BaBAsO5 (P3121) by diffusion Monte Carlo on cohesion (with LDA's fixed nodes) → diffusion Monte Carlo cohesive energy 5.56 eV atom⁻¹
orthorhombic silicon disulfide by diffusion Monte Carlo on cohesion (with LDA's fixed nodes) → diffusion Monte Carlo cohesive energy 4.27 eV atom⁻¹ [measured: cohesive energy = 4.21 eV per atom (heats of formation)]
orthorhombic sodium sulphate (Na$_2$SO$_4$) (Cmcm, No. 63) by diffusion Monte Carlo on cohesion (with LDA's fixed nodes) → diffusion Monte Carlo cohesive energy 4.28 eV atom⁻¹ [measured: Na2SO4 (Fddd): cohesive energy = 687.7 kcal/mol, or 4.26 eV per atom (standard atomization enthalpy)]
monoclinic ZrCa$_2$Si$_4$O$_{12}$ (P2$_1$/m, No. 11) by diffusion Monte Carlo on cohesion (with LDA's fixed nodes) → diffusion Monte Carlo cohesive energy 6.61 eV atom⁻¹